Calculated properties

* wadsleyite (Mg2SiO4): rigid-ion Morse (force field) lowest optical phonon at the zone centre (negative if imaginary) 196.6 cm⁻¹
* hexagonal Zr-Cu-In compound ZrCuIn (P-62m): r²SCAN field gradient Vzz (Zr) -7.72 ×10²¹ V/m², field gradient's asymmetry (Zr) 0.51, quadrupole coupling size (Zr) 32.8 MHz, highest NQR line (Zr) 9.42 MHz, field gradient Vzz (In) 5.61 ×10²¹ V/m², field gradient's asymmetry (In) 0.91